{"compound": "WFeP2", "space_group": "P63/mmc", "method": "r2SCAN", "nearest-neighbour Fe–P distance [angstrom]": 2.32, "nearest-neighbour W–P distance [angstrom]": 2.45}
{"compound": "Mg5In6", "space_group": "P-1", "method": "r2SCAN", "nearest-neighbour Mg–In distance [angstrom]": 3.07}
{"compound": "Ca4MgNb3N8", "space_group": "R-3m", "method": "r2SCAN", "nearest-neighbour Nb–N distance [angstrom]": 2.14, "nearest-neighbour Mg–N distance [angstrom]": 2.24, "nearest-neighbour Ca–N distance [angstrom]": 2.38}
{"compound": "orthorhombic ZnPdPt2O6", "space_group": "Cmmm, #65", "method": "r2SCAN", "nearest-neighbour Pd–O distance [angstrom]": 1.97, "nearest-neighbour Pt–O distance [angstrom]": 2.01, "nearest-neighbour Zn–O distance [angstrom]": 2.17}
{"compound": "monoclinic Sr2YMoO6", "space_group": "P21/c, #14", "method": "r2SCAN+U", "nearest-neighbour Mo–O distance [angstrom]": 1.92, "nearest-neighbour Y–O distance [angstrom]": 2.21, "nearest-neighbour Sr–O distance [angstrom]": 2.51}
{"compound": "NaBaNiH3", "space_group": "P63/mmc", "method": "r2SCAN", "nearest-neighbour Ni–H distance [angstrom]": 1.58, "nearest-neighbour Na–H distance [angstrom]": 2.32, "nearest-neighbour Ba–Ni distance [angstrom]": 2.87}
{"compound": "trigonal ordered Cd0.5Zn0.5S", "space_group": "P3m1, #156", "method": "r2SCAN", "nearest-neighbour Zn–S distance [angstrom]": 2.33, "nearest-neighbour Cd–S distance [angstrom]": 2.50}
{"compound": "orthorhombic Fe3Ni2Ir", "space_group": "Cmmm, #65", "method": "r2SCAN", "nearest-neighbour Fe–Ni distance [angstrom]": 2.49, "nearest-neighbour Ni–Ir distance [angstrom]": 2.53}